Computed values

r²SCAN predicts that RuTmGe [Pnma] has a SC gap with 4f magnetism ignored of 0.35 meV, a superconducting gap spread without 4f moments of 32 %, a London penetration length excluding 4f moments of 78 nm, a superconducting coherence length without 4f magnetic moments of 110 nm, a phonon-enhanced Sommerfeld coefficient of 9.0 mJ/(K² mol of formula units) and a Fermi-level density of states g(EF) summed over spin of 0.80 per eV per atom.